{"compound": "iron rhodium silicide Fe₄RhSi", "space_group": "P4/mmm, #123", "method": "DFT-r2SCAN", "bulk modulus [GPa]": 202}
{"compound": "gold(III) bromide (AuBr₃)", "space_group": "P-1, #2", "method": "HSE06+D3", "computed minimum vertical band gap [eV]": 1.901}
{"compound": "Ti-Nb-Mn compound TiNbMn", "space_group": "Imma, #74", "method": "DFT-r2SCAN", "abs. cross section per particle volume (small sphere in water, 400–700 nm) [μm²/μm³]": 11, "abs. cross section per particle volume (small sphere in water, 700–1350 nm) [μm²/μm³]": 3.2}
{"compound": "FrH₄I₃", "space_group": "C2/m, #12", "method": "r2SCAN+rVV10", "mean atomic volume [Å3/atom]": 32}
{"compound": "Ba3Ge5", "space_group": "Cmcm", "system": "(111) surface, ending in Ba over Ba and BaGe2", "method": "DFT-r2SCAN", "displacement of surface barium atoms away from the middle of the slab [Å]": -0.29}
{"compound": "zinc-blende GaP", "space_group": "F-43m", "system": "Zn on Ga's site next to a vacancy of P", "method": "DFT-HSE06", "metastable (2+/+) thermodynamic transition level above the valence band edge [eV]": 0.60, "metastable (2+/+) thermodynamic transition level below the conduction band edge [eV]": 1.64, "metastable (+/0) thermodynamic transition level above the valence band edge [eV]": 0.32, "metastable (+/0) thermodynamic transition level below the conduction band edge [eV]": 1.92}
{"compound": "erbium nickel arsenide ErNi₄As₂", "space_group": "P4₂/mnm, #136", "method": "DFT-r2SCAN", "erbium 5d density of states at the Fermi energy per eV per erbium atom": 0.48, "nickel 3d density of states at the Fermi energy per eV per nickel atom": 0.83, "arsenic 4s density of states at the Fermi energy per eV per arsenic atom": 0.021, "arsenic 4p density of states at the Fermi energy per eV per arsenic atom": 0.36}
{"compound": "magnesium iron nickel carbide MgFe₂NiC", "space_group": "P4/mmm, #123", "method": "DFT-r2SCAN", "bare Drude plasma energy [eV]": 2.80, "energy of the lowest plasmon mode [eV]": 15.93, "plasmonic figure of merit −ε′/ε″ at 633 nm": 0.08, "solar-weighted absorptance of an optically thick sample [%]": 48, "daylight transmittance of a 10 nm film [%]": 39, "average imaginary part of the interband relative permittivity (800–2500 nm)": 32}
{"compound": "RuIrO4", "space_group": "I41md", "method": "DFT-r2SCAN", "intraband plasma frequency [eV]": 1.98, "root-mean-square Fermi velocity [×10⁵ m/s]": 2.77, "resistivity–mean free path product (ρλ) [×10⁻¹⁶ Ω m²]": 39.5, "ħω_p,min [eV]": 1.42, "largest intraband plasma frequency [eV]": 2.21, "figure of merit ρλ along the optimal transport axis [×10⁻¹⁶ Ω m²]": 35.7}
{"compound": "LaGa3SnS7", "space_group": "P21/c", "method": "DFT-r2SCAN", "m_h* (∥ a) [m_0]": 3.8, "hole eff. mass (b direction) [m_0]": 5.6, "m_h* (⊥ ab plane) [m_0]": 7.5}
{"compound": "sodium magnesium bromide NaMgBr₃", "space_group": "P-6c2, #188", "method": "r2SCAN+rVV10", "electron DOS mass m_de [m_0]": 0.32, "N_c at room temperature [cm^-3]": 4.5e+18, "energy offset of the second conduction band from the first [eV]": 0.66, "hole effective mass [m_0]": 2.9, "valence band DOS mass [m_0]": 4.8, "effective valence band density of states (300 K) [cm^-3]": 2.7e+20}
{"compound": "Sr-Au-In compound Sr₂Au₃In₂", "space_group": "Cmcm, #63", "method": "DFT-r2SCAN", "remark": "metallic, and in good metals electrons carry most of the heat", "Pugh ratio (K/G)": 3.12, "longitudinal elastic wave velocity (v_l) [km/s]": 3.10, "v_t [km/s]": 1.47, "v_m [km/s]": 1.65, "Debye temperature θ_D [K]": 166, "minimal lattice thermal conductivity (k_min) [W/m-K]": 0.38}
{"compound": "C₆H₂₀FeN₁₄O₈", "space_group": "P-1, #2", "method": "r2SCAN+rVV10", "principal component of the electric field gradient at the iron site [×10²¹ V/m²]": 17.7, "electric field gradient asymmetry η at the iron nucleus": 0.17}
{"compound": "barium magnesium indium germanide Ba₂Mg₃InGe₄", "space_group": "P-4m2, #115", "method": "DFT-r2SCAN", "average imaginary part of the interband relative permittivity (800–2500 nm)": 7.9}
{"compound": "VCu2", "space_group": "P6/mmm", "system": "(10-10) surface, 14.3 Å film", "method": "rev-vdW-DF2", "remark": "doubtful: it includes the strain energy of another functional's geometry", "surface energy per unit area [J m⁻²]": 2.5}
{"compound": "ordered InAs₀.₄Sb₀.₆", "space_group": "I-4m2, #119", "method": "PET-OMAD-S (machine-learned potential)", "remark": "without LO-TO splitting", "highest-frequency Γ mode without LO–TO splitting [1/cm]": 201}
{"compound": "ordered Cd₀.₅Zn₀.₅S", "space_group": "P-4m2, #115", "system": "hydrogen in an interstitial position (Hᵢ)", "method": "DD-RSH-CAM", "(+/−) thermodynamic transition level above the valence band edge [eV]": 2.55, "(+/−) thermodynamic transition level below the conduction band edge [eV]": 0.60}
{"compound": "In₃O₂F₅", "space_group": "Pnma, #62", "method": "DFT-r2SCAN", "conduction-band effective mass [m_0]": 0.30}
{"compound": "W-Fe-Ir compound WFe₅Ir₆", "space_group": "Immm, #71", "method": "DFT-r2SCAN", "principal component of the electric field gradient at the tungsten site [×10²¹ V/m²]": 4.96}
{"compound": "ZnSnF4", "space_group": "C2/c", "method": "DFT-r2SCAN", "m_e* at 13° from c [m_0]": 0.92, "effective mass of electrons at an angle of 13° to the normal of the (100) plane [m_0]": 1.7, "effective electron mass in the b direction [m_0]": 3.8}
{"compound": "scandium aluminum molybdenum oxide Sc₂AlMoO₆", "space_group": "R3, #146", "method": "r2SCAN+U", "principal component of the electric field gradient at the aluminum site [×10²¹ V/m²]": 0.162, "electric field gradient asymmetry η at the aluminum nucleus": 0.02, "abs(C_Q) for Al [MHz]": 0.574, "position of the highest-frequency peak in the aluminum NQR spectrum [MHz]": 0.172, "principal component of the electric field gradient at the molybdenum site [×10²¹ V/m²]": 0.57, "electric field gradient asymmetry η at the molybdenum nucleus": 0.03}
{"compound": "Ca-La-Mg-In compound Ca₂LaMg₂In₂", "space_group": "R-3m, #166", "method": "DFT-r2SCAN", "average net Bader charge per Ca atom [e]": 1.22, "average net Bader charge per La atom [e]": 1.19, "average net Bader charge per Mg atom [e]": 1.14, "average net Bader charge per In atom [e]": -2.96}
{"compound": "C6H8N2O2", "space_group": "P-1", "method": "r2SCAN+rVV10", "m_h* at 7° from [01−1] [m_0]": 2.7, "m_h* (23° from b*) [m_0]": 3.8, "hole effective mass at 2° from the a axis [m_0]": 18}
{"compound": "Tl4BiSc3Te8", "space_group": "R-3m", "method": "r2SCAN+rVV10", "E_hull [meV/atom]": 8, "cohesive energy (E_coh) [eV atom⁻¹]": 3.68, "density ρ [g/cm3]": 7.04, "heat of formation with spin-orbit effects included [eV atom⁻¹]": -0.836, "Fermi-level density of states g(E_F) in the presence of SOC [per eV per atom]": 0.03}